Computed values

Calculations on orthorhombic magnesium monosulfide (MgS) (Cmc2₁) with PBEsol yield a unit cell volume (Z = 4) of 180.2 Å³.